crystal & symmetry & method & enthalpy of formation [eV/atom] \\
\hline
InGdTeO$_6$ & P312 & DFT-r2SCAN & -2.11 \\
ZnNiRuHf & Pmmm & DFT-PBEsol & -0.44 \\
Zn$_4$Ag$_3$Sc$_2$ & P-3m1 & DFT-r2SCAN & -0.23 \\
CuNiSc$_2$ & Fm-3m & DFT-r2SCAN & -0.36 \\
InAgBaP$_2$ & C2/m & r2SCAN+rVV10 & -0.59 \\
Sr$_2$BaSiO$_5$ & Fmmm & r2SCAN+D3(BJ) & -3.21 \\
Lu2S2Te & Immm & DFT-PBEsol & -1.79 \\
K$_7$O$_2$Cl$_3$ & I4/mmm & r2SCAN+rVV10 & -1.72 \\
TiCoCl$_6$ & R-3 & DFT-HSE06 & -1.49 \\
Cu$_2$Co$_2$MoZr$_3$ & P4mm & DFT-PBEsol & -0.03 \\
CoGeO$_4$ & P-42$_1$m & DFT-r2SCAN & -1.43 \\
VTi$_4$O$_8$ & P1 & r2SCAN+U & -2.95 \\
YbB$_6$ & Pm-3m & SCAN & -0.45 \\
AlIn$_3$Te$_6$ & R3 & MACE-MPA-0 (machine-learned potential) & -0.25 \\
Sn$_2$Ru$_3$Nb$_2$ & R3m & DFT-r2SCAN & -0.38 \\
Ba$_2$Cl$_5$ & Ibam & PET-MAD-S 1.6 (machine-learned potential) & -2.52 \\
YbEu$_2$CaAs$_2$O & Immm & DFT-r2SCAN & -1.95 \\
HfNpN$_2$Te & P2$_1$/m & DFT-r2SCAN & -1.65 \\
Mg$_4$La$_3$Si$_4$ & Immm & DFT-r2SCAN & -0.53 \\
Fe2TiGa & Fm-3m & DFT-r2SCAN & -0.19 \\
AgLa$_2$Si$_3$ & Fmmm & DFT-r2SCAN & -0.74 \\
AlCd$_3$Pt$_4$ & P4/mmm & DFT-r2SCAN & -0.61 \\
γ′-Co$_3$Ta & - & SevenNet-l3i5 (machine-learned potential) & -0.27 \\
Pt$_3$ScY$_2$Si$_4$ & P-4m2 & DFT-r2SCAN & -1.10 \\